| crystal | space group | system | theory | result |
|---|---|---|---|---|
| Pu2O2S | P-3m1 | (10-11) surface, 8.8 Å film | GGA-PBEsol | net magnetic moment 2.00 μB per atom |
| intermetallic Mg4Zn3 | R-3 | - | r²SCAN | mean Bader basin volume (Mg) 7.1 Å³; mean Bader basin volume (Zn) 32.7 Å³ |
| c-indium(III) oxide | - | - | PBE+D3 | static dielectric constant 11.6 |
| ferrous fluoride | C2/m | - | r2SCAN+U | electron density of states mass 0.34 m_e; effective density of conduction states at 300 K 5e+18 per cm³; distance to the next conduction band of its spin 0.67 eV; distance to the conduction bottom of the other spin 0.20 eV; hole mass 41 m_e; hole density of states mass 28 m_e |